Calculated properties

Compound & Symmetry & Theory & Remark & Result \\
\hline
C8H18N2S4 & C2/m, monoclinic & SevenNet-0+D3(BJ) (machine-learned potential) & doubtful: it relaxed to a cell whose proportions differ from the given one's by over 8% & unit-cell volume (Z = 2) 636.4 Å³; volume per atom 9.943 Å³ \\
AgGeF6 & C2/m & r²SCAN+rVV10 & - & unit cell volume 215.5 Å³; number of formula units Z 2 \\